First-principles data

| compound | symmetry | theory | result |
|---|---|---|---|
| Ge2HfZrO6 | P4mm | DFT-PBEsol | unit cell volume 136.3 Å³; number of formula units Z 1; volume per atom 13.63 Å³ |
| trigonal Br2ClCs3 | P-3m1, trigonal | TM | unit cell volume (Z = 1) 271.9 Å³ |